When VHfCN (I41md) is calculated with DFT-PBEsol, the near-Fermi-level density of states (DOS, window half-width ≈ 0.2 eV) is 0.549 states/eV per atom, the Hill shear modulus is 171.1 GPa, the Young's modulus (Voigt–Reuss–Hill average) is 424.4 GPa, the C11 is 602.0 GPa, the C12 is 122.5 GPa and the C13 is 125.8 GPa.